DFT results

| Crystal | Symmetry | Case | Method | Remark | Result |
|---|---|---|---|---|---|
| C9H6N3O7Tb | P-1 | - | r²SCAN+rVV10 | - | elastic constant C11 47.6 GPa; elastic constant C12 31.3 GPa; elastic constant C13 21.4 GPa; elastic constant C22 70.2 GPa; elastic constant C23 25.0 GPa; elastic constant C33 73.9 GPa |
| PbTcCl6 | C2/m | - | r²SCAN+rVV10 | - | electron band mass 6.20 m_0 |
| Y3RuAg | C2/m | - | DFT-r2SCAN | - | colour parameter L* 76; a* 1; yellowness (b*) 0.00; C*ab 1 |
| Na4CeIn3S8 | R-3m | - | DFT-r2SCAN | - | 5d orbital population per Ce atom (occupied states) 1.7; 5s orbital population per In atom (occupied states) 0.9; mean energy of the filled indium 5s states measured from the Fermi level -7.38 eV; 5p orbital population per In atom (occupied states) 1.5 |
| Li3AlSiO5 | Pna21 | - | DFT-r2SCAN | signs depend on the cell's orientation | d33 (SHG) -0.84 pm/V; d32 (SHG) 0.22 pm/V; d31 (SHG) 0.07 pm/V |
| Zr(0001) on BiOCl(001) (matlockite structure) | - | - | r²SCAN+rVV10 with HSE06 band edges | - | Schottky barrier to the conduction band 0.54 eV |
| Tl3AsSeS2 | Cm | - | DFT-HSE06 | - | calculated energy band gap 1.43 eV |
| Ir2CoGa | Fm-3m | - | DFT-r2SCAN | - | real dielectric function ε1(633 nm) 11; ε2 at 633 nm 26 |
| YbOs2Al10 | Cmcm | - | DFT-r2SCAN | - | real dielectric function ε1(633 nm) 14; ε2 at 633 nm 26 |
| RbAgSe3 | C2/c | - | r²SCAN+rVV10 | - | conduction-band density-of-states effective mass 0.35 m_0; electron effective density of states (Nc) at 300 K 5.1e+18 cm^-3; energy separation to the next conduction band 0.86 eV; hole mass 0.86 m_0; m*_DOS,h 1.9 m_0; effective density of states for holes at T = 300 K 6.8e+19 cm^-3 |
| CaCoH3 | Pm-3m | double counting: fixed, kelvin: 600 | PBEsol+DMFT at 600 K with a fixed double counting | - | smaller of the magnetic-ion shares of the valence and conduction band edge states in DMFT, taken as 0 when no gap exists or a wide band sets it 0.00 % |
| Mg6TiO8 | Fm-3m | - | DFT-r2SCAN | - | formation energy -3.03 eV atom⁻¹ |
| IrAsSe | Pca21 | holes | r²SCAN+SOC | - | Seebeck coefficient at 300 K and a carrier concentration of 1e+18 cm⁻³ 611 μV K⁻¹; Seebeck coefficient at 300 K and a carrier concentration of 1e+19 cm⁻³ 415 μV K⁻¹; Seebeck coefficient at 300 K and a carrier concentration of 1e+20 cm⁻³ 232 μV K⁻¹; Seebeck coefficient at 300 K and a carrier concentration of 1e+21 cm⁻³ 85 μV K⁻¹ |
| Al0.6Nd0.4O1.09N0.27 on a GaN substrate | - | - | r²SCAN with hybrid band edges | a learned potential made the glass; 4f levels left out | hole injection barrier -0.086 eV |
| Na3NpF8 | I4/mmm | - | r²SCAN+U | - | site-projected magnetic moment of Np 1.79 Bohr magnetons |
| YAB (yttrium aluminium borate) | R32 | Al antisite on the Y site | DD-RSH-CAM | - | acceptor level (0/−1) above Ev 7.11 eV; acceptor level (0/−1) below Ec 2.53 eV; double acceptor level (−1/−2) above Ev 7.66 eV; double acceptor level (−1/−2) below Ec 1.97 eV |
| Cu3Zn(P2O7)2 | P21/c | - | r²SCAN shifted to the HSE06 gap | - | static refractive index n(0) 1.72; ε∞ 2.95; n at 589 nm 1.74; Δn (long-wavelength limit) 0.056; optical birefringence at 589 nm 0.062; Abbe number (νd) 41 |
| bismuthinite (bismuth sulphide) | - | - | r²SCAN+SOC | The undoped crystal's own electrons and holes change the coefficient by 10 μV/K or more up to 10¹⁸ per cm³ at 900 K, and the second set's often at heavier doping and lower temperature too. Those values hang on the gap, and on giving electrons and holes the same relaxation time. r2SCAN usually makes a gap too narrow | 600 K thermoelectric power (TEP) without doping -419 μV K⁻¹; 900 K thermoelectric power (TEP) without doping -313 μV K⁻¹ |
| AgCd3Zr3F20 | P63/m | - | DFT-r2SCAN | - | magnitude of e²qQ/h at the Zr site 13.9 MHz; highest Zr NQR frequency 4.12 MHz |
| Sc3.75Al0.25C3 | I-43d | random alloy | DFT-HSE06 | - | energy gap Eg from the VBM to the CB valley at k ≈ (0.92, 0.08, 0.08) 1.24 eV; energy gap Eg from the VBM to the CB valley at k ≈ (0.66, 0.32, 0.32) 1.55 eV |
| MnWC2 | P63/mmc | - | SevenNet-0 (machine-learned potential) | - | K0 307 GPa |
| TiMo3S6Te2 | P3m1 | -1.6% biaxial strain in the (0001) plane | BEEF-vdW | - | volume 20.7 Å^3/atom |
| Ba8RhPt2Ag | P2/m | - | DFT-r2SCAN | - | calculated E_gap with SO coupling 0.00 eV |
| CaCu2In | Pnma | - | DFT-r2SCAN | - | formation energy -0.21 eV atom⁻¹ |
| WMoS2Se2 | Pmc21 | sheet, N = 2 layers | rev-vdW-DF2 | - | valence band maximum below the vacuum level 5.44 eV |
| Ge4Se3Te | Pm | uniaxial strain ε = -1.6% along [010] | optPBE-vdW | - | hole conductivity effective mass (directional harmonic mean) 0.461 m_0; strain energy 0.871 meV atom⁻¹; uniaxial tensile stress (negative in compression) -0.657 GPa |
| AuCu3-type UGe3 | Pm-3m | - | DFT-r2SCAN | - | mean U Bader volume 19.6 Å3; mean Ge Bader volume 18.8 Å3 |
| Y3Rh4Ge4 | Immm | - | DFT-r2SCAN | - | spectral extent of optical hyperbolicity 0.00 eV; interband ε2 averaged over 800–2500 nm 32 |
| In4Se3S | - | sheet | DFT-PBEsol | doubtful | valence band maximum below the vacuum level 6.04 eV |
| TaPt2SeS4Te | Cm | - | DFT (LDA) | - | N(E) within ~0.4 eV of EF 0.285 states/eV per atom |
| Ca4Ni3C5 | C2/m | electrons | r²SCAN+SOC | The undoped crystal's own electrons and holes change the coefficient by 10 μV/K or more up to 10²¹ per cm³ at 300 K, up to 10²¹ at 600 K and up to 10²¹ at 900 K, and the second set's often at heavier doping and lower temperature too. Those values hang on the overlap, and on giving electrons and holes the same relaxation time. r2SCAN can close a real gap. HSE06 gives these bands no gap | (S²σ/τ)_max at T = 300 K 0.19 ×10¹⁰ W/(m K² s); (S²σ/τ)_max at T = 600 K 1.6 ×10¹⁰ W/(m K² s); (S²σ/τ)_max at T = 900 K 4.0 ×10¹⁰ W/(m K² s) |
| Y3CoIn | P-1 | - | DFT-r2SCAN | - | ⟨q_Bader⟩(Y) 1.33 e; ⟨q_Bader⟩(Co) -2.17 e; ⟨q_Bader⟩(In) -1.81 e |